Simulation summary

UNi2In (space group Fm-3m), (110) surface, t_film = 4.5 Å / PBEsol / D(E) averaged from about 0.2 eV below to about 0.2 eV above E_F 2.481 states/eV per atom / spin polarization P close to the Fermi level 71.74 % / highest spin moment of any atom 1.793 μB
LaAu7Zn5 (space group Imm2) / r2SCAN / La 5d PDOS at E_F (states/eV/La atom) 0.87 / La 4f PDOS at E_F (states/eV/La atom) 0.092 / Au 5d PDOS at E_F (states/eV/Au atom) 0.072 / Zn 3d PDOS at E_F (states/eV/Zn atom) 0.008
CuFeBi (space group P4/nmm) / r2SCAN / speed of sound (longitudinal, polycrystalline) 3.410 km s⁻¹ / transverse sound velocity v_t of the polycrystalline aggregate 1.810 km s⁻¹ / Debye temperature Θ_D from the average sound velocity 231.7 K
P-6m2 WN(10-12) on F-43m AlAs(100) / r²SCAN+rVV10 (remark: this method failed a lab check: work of separation) / separation work 3.20 J/m²
orthorhombic ZnSb (space group Pbca), on the r2SCAN structure / HSE06 / calculated E_g^dir 0.94 eV
ReN2 (space group P2_1/c) / r2SCAN / volume per atom 8.9 Å^3/atom
CoNi6Zn (space group P4/mmm) / r2SCAN / saturation magnetic polarisation J_s 0.78 T / spin polarisation at the Fermi level -56 %
Y2Ru5GeSi2 (space group P4/mbm) / r2SCAN / CIELAB lightness L* 73 / a* (CIELAB colour) 0.00 / CIELAB b* -2 / CIE 1976 a,b chroma 2
Ca2Zn7In (space group P-4m2) / r2SCAN / density of electronic states at ε_F 0.42 per eV per atom
Ti3C2N (space group Immm) / r2SCAN / rms displacement of Ti along the a axis at 298 K 0.052 angstrom / rms vibrational amplitude of Ti in the b direction at 298 K 0.053 angstrom / Ti c-axis RMS displacement at 298 K 0.051 angstrom / rms displacement of C along the a axis at 298 K 0.056 angstrom / rms vibrational amplitude of C in the b direction at 298 K 0.056 angstrom / C c-axis RMS displacement at 298 K 0.056 angstrom
NiPdP (space group P-62m), (0001) surface, outermost layer Pd3P, subsurface Ni3P2 / r2SCAN / E_vac − E_F 4.62 eV
LaMg3Sn2 (space group C2/m) / r2SCAN / La 5d PDOS at E_F (states/eV/La atom) 1.01 / La 4f PDOS at E_F (states/eV/La atom) 0.13 / Sn 5s PDOS at E_F (states/eV/Sn atom) 0.045 / Sn 5p PDOS at E_F (states/eV/Sn atom) 0.27